{"formula": "Na2TaNbO6", "sg": "R3", "xc": "HSE06 hybrid DFT", "computed minimum vertical band gap [eV]": 4.088}
{"formula": "orthorhombic ZnRhSm", "sg": "Pnma, #62", "xc": "r2SCAN meta-GGA", "remark": "4f moments left out", "magnetization M [μB per atom]": 0.0}